Formula; Space group; Method; ρλ figure of merit along the worst transport axis [×10⁻¹⁶ Ω m²]
Sc3Ag3Au2; P-62m; r²SCAN; 21.6
Nb1 Ru5 Ta6; Immm; r²SCAN; 19.4
La4 P1 Pt1 Te2; P2/m; r2SCAN+rVV10; 45.0
Al1 Pd5 Zn2; Pbam; r²SCAN; 17.9